DFT results

- cubic Ga7AlAs8 (space group F-43m), Mg_Ga, site 24g at 0.0 0.25 0.25: r2SCAN with HSE06 band edges charge-state transition level (0/−) referenced to the VBM 0.04 eV, charge-state transition level (0/−) under the CBM 1.43 eV
- monoclinic ZrO2 (space group P2_1/c), (Si_Zr + Y_Zr) complex: r2SCAN meta-GGA (remark: some electrons of Si_Zr–Y_Zr(-3) may be the host's own; some electrons of Si_Zr(-2) may be the host's own) pairing energy (isolated defects minus complex) for Si_Zr²⁻ + Y_Zr⁻ -> (Si_Zr–Y_Zr)³⁻ -0.13 eV
- C16H28Co2N2O22P4 (space group P-1): r2SCAN+rVV10 bulk modulus divided by modulus of rigidity 2.23, longitudinal acoustic velocity 4.59 km/s, transverse sound velocity 2.43 km/s, average sound velocity 2.72 km/s, characteristic Debye temperature Θ 388 K, κ_min 1.2 W/m·K
- tetragonal Sc2MoCr (space group P4mm): r2SCAN meta-GGA magnetic moment per atom 0.0 μB per atom
- ye'elimite (Ca4Al6O12(SO4)) (space group I-43m): r2SCAN meta-GGA electron effective mass m* 0.49 m₀
- monoclinic Cs2VI5Cl (space group Cm): HSE06 hybrid DFT calculated band gap 0.2 eV
- monoclinic P4N4F8 (space group P2_1/c): HSE06 hybrid DFT calculated band gap 7.1 eV
- rhombohedral P2TeS6 (space group R3), Cl_S, site 9b at -0.01 0.31 0.97: r2SCAN+rVV10 with HSE06 band edges zero-phonon transition energy for hole capture by the q = 0 defect 1.09 eV, Franck–Condon relaxation energy on hole trapping by the 0 charge state 0.80 eV, average vibrational quantum for hole capture by a center of charge 0 23 meV, lower bound on the HR factor for hole capture at charge 0 35.0, classical energy barrier for hole capture by multiphonon emission at charge 0 0.03 eV
- Sr2Pd6AlAs (space group R-3m): r2SCAN meta-GGA DOS at E_F 0.11 per eV per atom
- WNiP2 (space group P63/mmc): r2SCAN meta-GGA room-temperature resistivity 23 uOhm cm
- Li2UBr6 (space group C2/m): r2SCAN+U Bader partial charge averaged over Li sites 0.92 e, Bader partial charge averaged over U sites 2.27 e, Bader partial charge averaged over Br sites -0.68 e
- orthorhombic Ca5PdAg2 (space group Pbam): r2SCAN meta-GGA DOS at E_F 0.55 per eV per atom